Simulation summary

r²SCAN run on monoclinic Ag2 Np1 O6 Sc1 (P21/c) finished: shortest Np–O distance = 2.02 Å, shortest Sc–O distance = 2.10 Å, shortest Ag–O distance = 2.36 Å
r²SCAN run on rhombohedral Ge3 N8 Si2 Sn1 (R3m) finished: lowest Γ-point phonon frequency excluding acoustic modes (imaginary reported as negative) = 148.2 cm^-1, average lattice thermal conductivity at 300 K = 21.50 W/(m·K), in-plane (⊥ c) lattice thermal conductivity at 300 K = 21.17 W/(m·K), κ_ph ∥ c at 300 K = 22.16 W/(m·K), mean phonon thermal conductivity κ_ph at 300 K, excluding phonon-isotope scattering = 22.33 W/(m·K)
r²SCAN run on rhombohedral Ni2 Se3 (R-3c) finished: V_zz(Ni) = 0.45 ×10²¹ V/m², quadrupole asymmetry parameter for nickel = 0.85, Ni quadrupolar coupling magnitude = 1.76 MHz, highest nuclear quadrupole resonance frequency of nickel = 0.977 MHz, V_zz(Se) = -15.7 ×10²¹ V/m², quadrupole asymmetry parameter for selenium = 0.07
optB86b-vdW+U+SOC run on hexagonal Al3 Cu2 Y1 (P6/mmm) finished: N(E) within ~0.2 eV of E_F = 0.262 states/eV per atom
r2SCAN+rVV10 run on trigonal S8 Se2 Sn4 V1 (P3m1) finished: net spin moment = 0.07 μB/atom
r²SCAN run on 4H-silicon carbide (P63mc), beryllium–fluorine complex (Be(Si)–F(C)) finished: metastable (0/+) defect level above the top of the valence band = 1.62 eV, metastable (-/0) defect level above the top of the valence band = 1.52 eV
r²SCAN run on trigonal C2 Hf3 Sn2 Ti1 (P3m1) finished: interband imaginary permittivity ε″ at 3 eV = 15, interband imaginary permittivity ε″ at 5 eV = 12
r2SCAN+rVV10 with HSE06 band edges run on vertical MoSeS/MoSSe heterostructure of monolayers finished: conduction band step from MoSSe to MoSeS = -0.677 eV